Computed values

At the HSE06 + spin-orbit coupling level, SnGeTe2 (R3m) shows a Seebeck coefficient S of the undoped material at 300 K of -51 μV/K, a Seebeck coefficient S of the undoped material at 600 K of -85 μV/K and a Seebeck coefficient S of the undoped material at 900 K of -94 μV/K.
According to r2SCAN + spin-orbit coupling, Ag6SiO8S (I41/amd) (remark: The undoped crystal's own electrons and holes change the coefficient by 10 μV/K or more up to 10¹⁹ per cm³ at 300 K, up to 10²⁰ at 600 K and up to 10²⁰ at 900 K, and the second set's often at heavier doping and lower temperature too. Those values, of which some even have their sign reversed, hang on the gap, and on giving electrons and holes the same relaxation time. r2SCAN usually makes a gap too narrow. HSE06 gives these bands a gap of 0.90 eV) has a Seebeck coefficient S of the undoped material at 300 K of -84 μV/K, a Seebeck coefficient S of the undoped material at 600 K of -75 μV/K and a Seebeck coefficient S of the undoped material at 900 K of -92 μV/K.
At the HSE06 + spin-orbit coupling level, Tl2O (R-3m) shows a Seebeck coefficient S of the undoped material at 600 K of -202 μV/K and a Seebeck coefficient S of the undoped material at 900 K of -163 μV/K.
At the r2SCAN + spin-orbit coupling level, PdZrSi (Pnma) (remark: The undoped crystal's own electrons and holes change the coefficient by 10 μV/K or more up to 10²¹ per cm³ at 300 K, up to 10²¹ at 600 K and up to 10²¹ at 900 K, and the second set's often at heavier doping and lower temperature too. Those values, of which some even have their sign reversed, hang on the overlap, and on giving electrons and holes the same relaxation time. HSE06 gives these bands no gap) shows a Seebeck tensor component Saa at 300 K without doping of 25 μV/K, a Seebeck tensor component Saa at 600 K without doping of 47 μV/K, a Seebeck tensor component Saa at 900 K without doping of 35 μV/K, an intrinsic Sbb(300 K) of -22 μV/K, an intrinsic Sbb(600 K) of -29 μV/K and an intrinsic Sbb(900 K) of -26 μV/K.
At the r2SCAN + spin-orbit coupling level, Sn3GeO5 (P21) shows a Seebeck coefficient α without doping (second most conductive axis, T = 900 K) of -444 μV/K and a S (undoped, third-best conducting axis, 900 K) of 473 μV/K.